At the AMSET without the carriers' screening of phonons (r2SCAN's bands fitted to HSE06's, with spin-orbit coupling) level, InGaAsP (space group R3m) shows a POP share of the total hole scattering rate at 600 K (pure crystal) of 89 %, a thermoelectric power factor (PF) anisotropy ratio, best/worst axis, with hole doping optimized for the best axis (AMSET, T = 600 K) of 5.1, a maximum p-type power factor along the best axis at 600 K from AMSET of 26.8 μW/(cm K²), a σ (p = 10¹⁹ cm⁻³, 600 K, AMSET) of 119 S/cm and a hole drift mobility μ computed using AMSET at a carrier density of 10¹⁹ cm⁻³ and 600 K of 74 cm²/(V s). According to AMSET without the carriers' screening of phonons (r2SCAN's bands fitted to HSE06's, with spin-orbit coupling), HfSe2 (space group P-3m1) has a POP share of the total hole scattering rate at 600 K (pure crystal) of 95 %, a thermoelectric power factor (PF) anisotropy ratio, best/worst axis, with hole doping optimized for the best axis (AMSET, T = 600 K) of 1.6, a maximum p-type power factor along the best axis at 600 K from AMSET of 10.1 μW/(cm K²), a σ (p = 10¹⁹ cm⁻³, 600 K, AMSET) of 29 S/cm and a hole drift mobility μ computed using AMSET at a carrier density of 10¹⁹ cm⁻³ and 600 K of 18 cm²/(V s). According to r²SCAN, CdI2-type S2Si (space group No. 164) (temperature: 600, carriers: holes, doping: 19) has a POP share of the total hole scattering rate at 600 K (pure crystal) of 72 %, an intrinsic hole–polar-phonon scattering rate at 600 K of 137.5 per ps, a hole deformation potential of 4.1 eV and a clamped-ion permittivity ε_∞ used for AMSET transport calculations of 6.2.